Computed values

According to r2SCAN+U, PuO$_{5}$P (Pnma) has an energy above hull of 112 meV/atom and a density of 5.81 g/cm³.

According to r2SCAN+U, Fe$_{3}$TiSn$_{2}$P$_{6}$O$_{24}$ (R3) has an energy above hull of 79 meV/atom, a density of 3.66 g/cm³ and a formation energy with spin-orbit coupling of -2.281 eV/atom.

At the r2SCAN+U level, LiMn2(PO4)2·2H2O (P1) shows an energy above hull of 19 meV/atom and a density of 3.01 g/cm³.

According to DFT (r2SCAN), Ba2AlSn2F11 (P32) has an energy above hull of 57 meV/atom, a cohesive energy of 4.92 eV/atom, a density of 4.59 g/cm³ and a formation energy with spin-orbit coupling of -3.424 eV/atom.

At the r2SCAN+rVV10 level, Ca$_{7}$SeCl$_{12}$ (R$\bar{3}$) shows an energy above hull of 42 meV/atom, a cohesive energy of 4.42 eV/atom and a density of 2.25 g/cm³.

Measurements on PbTeO3 (plumbotellurite, α, orthorhombic) find a density of 7.2 g/cm³. According to DFT (r2SCAN), tetragonal PbTeO$_{3}$ has an energy above hull of 0.0 meV/atom, a cohesive energy of 3.94 eV/atom, a density of 7.37 g/cm³ and a formation energy with spin-orbit coupling of -1.143 eV/atom.

According to DFT (r2SCAN), HfNa$_{2}$Te$_{3}$O$_{12}$ (R$\bar{3}$m) has an energy above hull of 29 meV/atom, a cohesive energy of 4.41 eV/atom, a density of 4.87 g/cm³ and a formation energy with spin-orbit coupling of -1.653 eV/atom.

According to r2SCAN+rVV10, C$_{20}$H$_{30}$N$_{2}$O$_{6}$P$_{2}$ (P$\bar{1}$) has an energy above hull of 168 meV/atom, a cohesive energy of 4.65 eV/atom and a density of 1.40 g/cm³.

At the r2SCAN+U+rVV10 level, VSnRbBr$_{6}$ (P312) shows an energy above hull of 73 meV/atom, a density of 3.86 g/cm³ and a formation energy with spin-orbit coupling of -1.163 eV/atom.

At the r2SCAN+rVV10 level, Ag$_{5}$AsSe$_{4}$ (P1) shows an energy above hull of 28 meV/atom, a cohesive energy of 3.08 eV/atom and a density of 6.95 g/cm³.

According to r2SCAN+U+rVV10, BaCrCl4 (C2/m) has an energy above hull of 57 meV/atom and a density of 3.20 g/cm³.

At the r2SCAN+U level, Mo8O23 (P2/c) shows an energy above hull of 0.0 meV/atom and a density of 4.24 g/cm³.